When LuTiSi (space group P4/nmm) is calculated with DFT-r2SCAN, the cell volume (6 atoms) is 116.6 Å³.
We ran DFT-HSE06 on AgPdRhHf (space group Pmmm) and found that its conventional cell volume is 64.29 Å³ and its number of formula units Z is 1.
We ran DFT-r2SCAN on Bi2YLa3Sb2 (space group Cmmm) and found that its volume of the unit cell (16 atoms) is 555.9 Å³ and its volume per atom is 34.75 Å³.
We ran rSCAN on β-tin and found that its cell volume (4 atoms) is 109.9 Å³.
When Bi6AuPd3Sb2 (space group R-3) is calculated with r2SCAN+rVV10, the cell volume V (hexagonal axes, Z = 3) is 912.6 Å³.
We ran r2SCAN+D3(BJ) on Sn2S3Se (space group C2/m) and found that its unit cell volume (24 atoms) is 575.5 Å³.
We ran DFT-PBEsol on Sb2O3 (space group R-3c) and found that its volume of the unit cell (hexagonal axes, Z = 6) is 450.1 Å³ and its volume per atom is 15.00 Å³.
When HgHf2C (space group P6_3/mmc) is calculated with DFT-PBEsol, the unit cell volume is 134.7 Å³ and the number of formula units Z is 2.
When Mo12W6PtSe36 (space group P3m1) is calculated with r2SCAN+rVV10, the cell volume V is 1146 Å³ and the number of atoms in the cell is 55.
We ran DFT-r2SCAN on LuLa3 (space group I4/mmm) and found that its unit cell volume (Z = 2) is 280.2 Å³.
When wurtzite aluminum nitride (space group P6_3mc) is calculated with DFT (LDA), the unit cell volume is 40.88 Å³ and the number of atoms in the cell is 4.
When K4SSe (space group C2/m) is calculated with r2SCAN+rVV10, the volume of the unit cell is 351.6 Å³ and the number of formula units Z is 2.
When LiNiSSe (space group P3m1) is calculated with DFT-PBEsol, the unit cell volume is 60.99 Å³ and the number of formula units Z is 1.
We ran r2SCAN+D4 on CdI2-type hafnium diselenide and found that its cell volume is 77.19 Å³ and its number of atoms in the cell is 3.
We ran DFT-r2SCAN on CsAu4Sn2 (space group Cmme) and found that its cell volume V (28 atoms) is 834.1 Å³ and its volume per atom is 29.79 Å³.
When B2 AlIr is calculated with DFT-r2SCAN, the unit cell volume (Z = 1) is 26.84 Å³ and the volume per atom is 13.42 Å³.
When Sn2Sr6O (space group P-3m1) is calculated with SevenNet-l3i5 (machine-learned potential), the conventional cell volume (Z = 1) is 290.2 Å³.
When (H3O)Li2(HSO4)(SO4)·H2O (space group P1) is calculated with DFT-r2SCAN, the cell volume V (Z = 1) is 180.0 Å³.
We ran DFT-r2SCAN on SnIn3Au4Cd4 (space group P-43m) and found that its unit cell volume (12 atoms) is 279.1 Å³.
We ran DFT-r2SCAN on ZrPtSi (space group Pnma) and found that its volume of the conventional unit cell (Z = 4) is 196.3 Å³.
We ran DFT-HSE06 on PdNb2Si2 (space group Immm) and found that its volume of the conventional unit cell is 150.7 Å³ and its number of formula units Z is 2.
When Al3ScN4 (space group Cm) is calculated with PET-MAD-S 1.6 (machine-learned potential), the unit-cell volume is 181.9 Å³, the number of formula units Z is 2 and the volume per atom is 11.37 Å³.
When PtGd (space group Pnma) is calculated with BLYP, the unit cell volume is 193.8 Å³ and the number of formula units Z is 4.
We ran PET-OMat-S (machine-learned potential) on ZnHgS2 (space group P-4m2) and found that its unit-cell volume is 93.41 Å³ and its number of atoms in the cell is 4.